We ran r²SCAN on AlMg2CuS4 [I-4, #82] and found that its volume is 20.4 Å³/atom.
We ran r²SCAN on ordered AgBSe0.5S1.5 [C2, #5] and found that its electron density of states mass is 0.39 m_e, its effective density of conduction states at 300 K is 6e+18 per cm³, its distance to the next conduction band is 0.60 eV, its hole mass is 1.1 m_e, its hole density of states mass is 1.5 m_e and its effective density of valence states at 300 K is 4.5e+19 per cm³.
We ran r²SCAN + SOC on scheelite-type HfSiO4 and found that its valence spin splitting is 0.00 meV, its valence spin splitting coefficient α is 0.00 eV Å, its conduction spin splitting is 0.00 meV and its conduction spin splitting coefficient α is 0.00 eV Å.
When RhLiCl4 [P2/m, #10] is calculated with r²SCAN+rVV10, the electron mass (along b) is 0.75 m_e, the electron mass (at 4° from the normal to the ab plane) is 2.7 m_e and the electron mass (at 4° from a) is 4.4 m_e.
We ran r²SCAN on a randomly mixed alloy of TaCrAlC [P63/mmc, #194] and found that its mean sizes of spin moments in atomic spheres (Cr) is 1.73 μB.
We ran HSE on CuBa2O3 [Immm, #71] and found that its calculated least direct gap is 3.10 eV, its density is 6.29 g/cm³ and its energy above competing phases is -40 meV/atom.
When Au4Mg7Ca3 [C2/m, #12] is calculated with r²SCAN, the mean Bader charge (Ca) is 1.38 e, the mean Bader charge (Mg) is 1.20 e and the mean Bader charge (Au) is -3.13 e.
We ran r²SCAN+rVV10 shifted to the HSE06 gap on NpBiRb2Te4 [P2/m, #10] and found that its refractive index at 589 nm (nearly perpendicular to the ab plane) is 2.90, its refractive index at 589 nm (at 7° from a) is 3.23 and its refractive index at 589 nm (along b) is 3.53.